{"compound": "MgCu2In2S5", "space_group": "Cm", "method": "r2SCAN+D4", "unit cell volume (20 atoms) [Å³]": 425.6}
{"compound": "Hf3ZrN4", "space_group": "P4/mmm", "method": "DFT (PBEsol)", "unit cell volume (8 atoms) [Å³]": 92.01, "volume per atom [Å³]": 11.50}
{"compound": "Na2MnZnP2", "space_group": "P-4m2", "method": "SevenNet-0 (machine-learned potential)", "unit cell volume [Å³]": 111.8, "number of atoms in the cell": 6}
{"compound": "Ti3Pt4Si4", "space_group": "Immm", "method": "r2SCAN meta-GGA", "unit cell volume (22 atoms) [Å³]": 334.2, "volume per atom [Å³]": 15.19}
{"compound": "LaYO2Te", "space_group": "I4mm", "method": "r2SCAN meta-GGA", "cell volume V (Z = 2) [Å³]": 208.0, "volume per atom [Å³]": 20.80}
{"compound": "Cs3Gd2Cl9", "space_group": "P-3m1", "method": "r2SCAN+rVV10", "unit-cell volume (Z = 1) [Å³]": 450.2}
{"compound": "Tl4Ga4S3Se5", "space_group": "P3m1", "method": "PBE+D3(BJ)", "unit cell volume [Å³]": 420.7, "number of formula units Z": 1, "volume per atom [Å³]": 26.30}
{"compound": "GeSi7", "space_group": "Cmm2", "method": "GFN1-xTB (tight binding)", "volume of the conventional unit cell [Å³]": 374.1, "number of formula units Z": 2}
{"compound": "Ir3Al", "space_group": "Pm-3m", "method": "DFT (PBEsol)", "conventional cell volume (Z = 1) [Å³]": 55.77, "volume per atom [Å³]": 13.94}
{"compound": "AlSb (aluminum antimonide)", "space_group": "P-6m2", "method": "DFT (PBE)", "unit cell volume [Å³]": 45.91, "number of formula units Z": 1}
{"compound": "Ag2HgGeSe2S2", "space_group": "C2", "method": "r2SCAN meta-GGA", "volume of the unit cell (16 atoms) [Å³]": 394.2}
{"compound": "SiO2 (silica)", "space_group": "I-42d", "method": "r2SCAN meta-GGA", "cell volume V [Å³]": 178.9, "number of formula units Z": 4}
{"compound": "FeB-type titanium monoboride", "method": "CHGNet 0.3.0 (machine-learned potential)", "unit cell volume [Å³]": 85.78, "number of formula units Z": 4}
{"compound": "V2SbI", "space_group": "P-6m2", "method": "r2SCAN meta-GGA", "volume of the unit cell [Å³]": 96.36, "number of formula units Z": 1}
{"compound": "TiMo3S6Te2", "space_group": "P3m1", "method": "rev-vdW-DF2", "volume of the conventional unit cell (Z = 1) [Å³]": 237.7, "volume per atom [Å³]": 19.81}
{"compound": "CaAg2GeS4", "space_group": "I222", "method": "DFT-LDA", "unit cell volume [Å³]": 322.5, "number of atoms in the cell": 16}
{"compound": "LaLuV2O8", "space_group": "I-4m2", "method": "MACE-MPA-0 (machine-learned potential)", "unit cell volume [Å³]": 345.4, "number of atoms in the cell": 24}
{"compound": "Pd2Pt7AuAg", "space_group": "Cm", "method": "EAM (force field)", "volume of the conventional unit cell (Z = 2) [Å³]": 332.1}
{"compound": "EuTl3", "space_group": "P6_3/mmc", "method": "r2SCAN+rVV10", "unit cell volume [Å³]": 222.2, "number of formula units Z": 2, "volume per atom [Å³]": 27.77}
{"compound": "Ti6NbMo2", "space_group": "P-3m1", "method": "r2SCAN meta-GGA", "conventional cell volume [Å³]": 150.5, "number of atoms in the cell": 9}
{"compound": "NbPtAl", "space_group": "P6_3/mmc", "method": "r2SCAN meta-GGA", "unit-cell volume [Å³]": 94.74, "number of formula units Z": 2}
{"compound": "KCu3S2", "space_group": "R-3m", "method": "DFT (PBEsol)", "conventional cell volume (hexagonal axes, 18 atoms) [Å³]": 319.6}
{"compound": "TaNbP2", "space_group": "Imm2", "method": "PET-OMat-S+D3(BJ) (machine-learned potential)", "unit cell volume [Å³]": 124.4, "number of atoms in the cell": 8}
{"compound": "Hf4ZrSe10", "space_group": "C2/m", "method": "PET-OMAD-S+D3(BJ) (machine-learned potential)", "cell volume [Å³]": 676.0, "number of formula units Z": 2, "volume per atom [Å³]": 22.53}